Calculated properties

Formula & Space group & System & Method & Remark & Electron effective mass [m_e] \\
\hline
C$_6$FI$_2$N$_3$O$_6$ & C2, #5 & at 2 GPa & HISS & doubtful & 4.53 \\
C6H3F3 & C2/c & - & LDA & - & 3.85 \\
Cs$_2$GeSe$_3$ & C2/m, #12 & - & r2SCAN+rVV10, without spin-orbit coupling, over all directions & - & 1.91 \\
PuKCs$_2$O$_5$ & Immm, #71 & - & r2SCAN & - & 5.50 \\
NdMoBO6 & P21/c & - & r2SCAN & - & 5.20 \\
SnSiO$_3$ & Cmcm, #63 & - & MGGAC & doubtful & 0.33 \\
RhBiCl$_6$ & C2, #5 & - & r2SCAN+rVV10 & - & 1.90 \\
MnFrCl$_3$ & P6$_3$/mmc, #194 & - & r2SCAN+U+rVV10 & - & 4.40 \\